Simulation summary

* Sn2Cu2Th (P4/nmm, No. 129), (112)-oriented surface: RPBE RPBE dissociative adsorption energy of CH4 (adjacent fragments) 0.30 eV